Calculated properties

We ran r²SCAN on silver(I) bromide (AgBr) (space group P-42_1m) and found that its conventional cell volume (Z = 4) is 201.3 Å³.
We ran r²SCAN+rVV10 on Tl2Sb2S (space group R3m) and found that its conventional cell volume (hexagonal axes) is 929.4 Å³, its number of formula units Z is 6 and its volume per atom is 30.98 Å³.
We ran r²SCAN on TlInCl2F4 (space group C2/m) and found that its conventional cell volume (Z = 2) is 289.3 Å³.
We ran PET-OMat-S (machine-learned potential) on ZrNiGe (space group P6_3mc) and found that its conventional cell volume (6 atoms) is 96.47 Å³ and its volume per atom is 16.08 Å³.
When ZrTi2B2 (space group I4/mmm) is calculated with SevenNet-0 (machine-learned potential), the conventional cell volume (10 atoms) is 130.2 Å³.
We ran r²SCAN on Y3Ga4 (space group Immm) and found that its conventional cell volume is 317.0 Å³ and its number of formula units Z is 2.
When InAl2N3 (space group Amm2) is calculated with r²SCAN, the conventional cell volume is 278.2 Å³ and the number of formula units Z is 4.
When Ti3VSi8 (space group C222) is calculated with LDA, the conventional cell volume is 316.7 Å³ and the number of formula units Z is 2.
We ran r²SCAN+rVV10 on Li3Si2 (space group R-3m) and found that its conventional cell volume (hexagonal axes, Z = 3) is 216.4 Å³ and its volume per atom is 14.43 Å³.
We ran r²SCAN on CaMgInSn (space group Pmmm) and found that its conventional cell volume is 100.2 Å³ and its number of atoms in the cell is 4.
We ran r²SCAN on Na5Li5Sb2 (space group P-3m1) and found that its conventional cell volume is 300.8 Å³ and its number of formula units Z is 1.
When FePdSb4 (space group P2/m) is calculated with r²SCAN+rVV10, the conventional cell volume is 129.8 Å³ and the number of atoms in the cell is 6.
When Cd2Zn3SSe4 (space group R3m) is calculated with r²SCAN+rVV10, the conventional cell volume (hexagonal axes) is 721.8 Å³ and the number of formula units Z is 3.
When Cs3TlSn4 (space group Cmcm) is calculated with GGA-PBE, the conventional cell volume (Z = 4) is 1618 Å³.
We ran GGA-PBEsol on CoCrO4 (space group Cmcm) and found that its conventional cell volume (Z = 4) is 249.9 Å³.
We ran GGA-PBEsol on MnFe5CoGe (space group Pm) and found that its conventional cell volume (16 atoms) is 178.3 Å³.
When NaEuZn2 (space group P4/mmm) is calculated with SevenNet-l3i5 (machine-learned potential) (remark: not the ground state), the conventional cell volume is 101.1 Å³ and the number of formula units Z is 1.
We ran PET-OMAD-S (machine-learned potential) on AgAuHgSiSeTe3 (space group P1) and found that its conventional cell volume is 227.8 Å³, its number of atoms in the cell is 8 and its volume per atom is 28.48 Å³.
When Hf3Se2 (space group I4/mmm) is calculated with vdW-DF-cx, the conventional cell volume is 204.8 Å³ and the number of formula units Z is 2.
When Mg8Cd8OTe3Se12 (space group C2) is calculated with HSEsol, the conventional cell volume (Z = 2) is 1713 Å³.
We ran r²SCAN+rVV10 on Cs2PbThS4 (space group P2/m) and found that its conventional cell volume is 253.4 Å³ and its number of atoms in the cell is 8.
When tin(IV) sulfide (SnS2) (space group P4_2/nmc) is calculated with HSE06+D3(BJ), the conventional cell volume (Z = 2) is 148.1 Å³ and the volume per atom is 24.69 Å³.
We ran GGA-PBE on cubic SrZrO3 (space group Pm-3m) and found that its conventional cell volume is 72.64 Å³ and its number of formula units Z is 1.
When Pb4SSeTe2 (space group Pmm2) is calculated with PET-MAD-S 1.6 (machine-learned potential), the conventional cell volume is 253.6 Å³ and the number of atoms in the cell is 8.
We ran r²SCAN on Ti3Pd4Zn4 (space group Immm) and found that its conventional cell volume is 325.2 Å³ and its number of formula units Z is 2.
When GeSe (space group R-3m) is calculated with r²SCAN+rVV10+SOC, the conventional cell volume (hexagonal axes) is 284.6 Å³ and the number of formula units Z is 6.
When HfTiO4 (space group P21) is calculated with PET-OMat-S (machine-learned potential), the conventional cell volume is 129.7 Å³, the number of atoms in the cell is 12 and the volume per atom is 10.81 Å³.
When RuCuZn2 (space group P4/mmm) is calculated with r²SCAN+SOC, the conventional cell volume is 51.54 Å³ and the number of formula units Z is 1.
When Zr2IrZn (space group P2_1/m) is calculated with r²SCAN, the conventional cell volume (Z = 2) is 149.9 Å³.
We ran PET-OMAD-S (machine-learned potential) on titanium(II) sulfide (TiS) (space group P-6m2) and found that its conventional cell volume is 28.61 Å³, its number of formula units Z is 1 and its volume per atom is 14.31 Å³.
When ScAlN2 (space group R-3m) is calculated with r²SCAN, the conventional cell volume (hexagonal axes) is 118.2 Å³, the number of atoms in the cell is 12 and the volume per atom is 9.849 Å³.
When In8SnPb (space group C2/m) is calculated with r²SCAN, the conventional cell volume (Z = 2) is 540.8 Å³.